Simulation summary

Compound & Symmetry & Method & Result \\
\hline
CoNi4Rh4 & I4/mmm & r2SCAN meta-GGA & mean Bader basin volume (Co) 10.3 Å³; mean Bader basin volume (Ni) 10.6 Å³; mean Bader basin volume (Rh) 14.3 Å³ \\
Sr2CuO2IBr & I4mm & r2SCAN+U+rVV10 & mean Bader basin volume (Sr) 17.0 Å³; mean Bader basin volume (Cu) 10.5 Å³; mean Bader basin volume (O) 12.8 Å³; mean Bader basin volume (I) 43.5 Å³; mean Bader basin volume (Br) 34.8 Å³ \\
La2TaIr3Si4 & P-4m2 & r2SCAN meta-GGA & mean Bader basin volume (La) 19.8 Å³; mean Bader basin volume (Ta) 16.0 Å³; mean Bader basin volume (Ir) 24.1 Å³; mean Bader basin volume (Si) 13.8 Å³ \\
MgMnV2O6 & Cm & r2SCAN+U & mean Bader basin volume (Mg) 5.0 Å³; mean Bader basin volume (Mn) 11.8 Å³; mean Bader basin volume (V) 8.1 Å³; mean Bader basin volume (O) 17.4 Å³ \\
SrMnS2 & P21/c & r2SCAN meta-GGA & mean Bader basin volume (Sr) 19.0 Å³; mean Bader basin volume (Mn) 13.2 Å³; mean Bader basin volume (S) 30.5 Å³ \\
Cs3NaZn2Cl8 & P-3m1 & r2SCAN+rVV10 & mean Bader basin volume (Cs) 38.4 Å³; mean Bader basin volume (Na) 8.8 Å³; mean Bader basin volume (Zn) 12.4 Å³; mean Bader basin volume (Cl) 34.6 Å³ \\
NaAg2TcF8 & P2/m & r2SCAN+rVV10 & mean Bader basin volume (Na) 8.7 Å³; mean Bader basin volume (Ag) 17.4 Å³; mean Bader basin volume (Tc) 10.4 Å³; mean Bader basin volume (F) 14.4 Å³ \\
La6CoPt2 & P21/c & r2SCAN meta-GGA & mean Bader basin volume (La) 29.8 Å³; mean Bader basin volume (Co) 23.5 Å³; mean Bader basin volume (Pt) 35.9 Å³ \\
PdCu3Al4 & P4/mmm & r2SCAN meta-GGA & mean Bader basin volume (Pd) 21.9 Å³; mean Bader basin volume (Cu) 17.8 Å³; mean Bader basin volume (Al) 7.6 Å³ \\
Sr3Mg2In4 & C2/m & r2SCAN meta-GGA & mean Bader basin volume (Sr) 22.3 Å³; mean Bader basin volume (Mg) 11.9 Å³; mean Bader basin volume (In) 47.2 Å³ \\
Bi2CoTiO6 & R3 & r2SCAN+U & mean Bader basin volume (Bi) 17.8 Å³; mean Bader basin volume (Co) 9.3 Å³; mean Bader basin volume (Ti) 7.0 Å³; mean Bader basin volume (O) 12.5 Å³ \\
Li3SbS3 & Pna21 & r2SCAN meta-GGA & mean Bader basin volume (Li) 3.8 Å³; mean Bader basin volume (Sb) 25.1 Å³; mean Bader basin volume (S) 33.8 Å³ \\
LaRhAg & Cmcm & r2SCAN meta-GGA & mean Bader basin volume (La) 21.2 Å³; mean Bader basin volume (Rh) 21.7 Å³; mean Bader basin volume (Ag) 24.1 Å³ \\
Fr8AmO6 & R-3 & r2SCAN+rVV10 & mean Bader basin volume (Fr) 41.3 Å³; mean Bader basin volume (Am) 16.6 Å³; mean Bader basin volume (O) 16.7 Å³ \\
Ca6Au5Sb & Immm & r2SCAN meta-GGA & mean Bader basin volume (Ca) 14.0 Å³; mean Bader basin volume (Au) 33.8 Å³; mean Bader basin volume (Sb) 39.9 Å³ \\
MoPdPt & Pmmm & r2SCAN meta-GGA & mean Bader basin volume (Mo) 13.1 Å³; mean Bader basin volume (Pd) 14.8 Å³; mean Bader basin volume (Pt) 16.9 Å³ \\